DFT results

We ran HSE06 on CrSc2Tl3Te6 (C2/m) and found that its theoretical E_g is 0.00 eV.